Simulation summary

At the HSE12s level, monoclinic NiNaO2 (space group No. 14) shows a unit-cell volume of 76.81 Å³ and a number of atoms in the cell of 8. At the PET-MAD-S 1.6 (machine-learned potential) level, K2InCl5 (space group C2) shows a unit-cell volume (16 atoms) of 552.9 Å³. According to DFT (r2SCAN), orthorhombic Hg5AgScZr (space group No. 38) has a unit-cell volume (Z = 2) of 333.0 Å³. According to r2SCAN+rVV10, trigonal NiSe2 (space group No. 164) has a unit-cell volume of 54.14 Å³ and a number of formula units Z of 1. According to DFT-PBEsol, rhombohedral HfZrN2 (space group No. 166) has a unit-cell volume (hexagonal axes) of 139.3 Å³ and a number of formula units Z of 3. At the r2SCAN+U level, Ca2Ni5O8 (space group Immm) shows a unit-cell volume of 312.6 Å³ and a number of atoms in the cell of 30. At the MS2 level, trigonal SnLi2N2 (space group No. 164) shows a unit-cell volume of 49.53 Å³ and a number of formula units Z of 1. At the CHGNet 0.3.0 (machine-learned potential) level, rock-salt BaTe (space group No. 225) shows a unit-cell volume (Z = 4) of 371.2 Å³.